First-principles data

We ran DFT-HSE06 on the (101) surface of Ti3Ni4Sb4 (I-42m) (ending in half a plane of Sb over Ni, from the bulk band edges) and found that its surface ionization energy is 4.75 eV.
When a (0001)-oriented surface of rhombohedral Ca2Hf7O16 (R-3) (3 O termination above 3 Hf, from the bulk band edges) is calculated with DFT-r2SCAN, the surface ionization energy is 6.63 eV.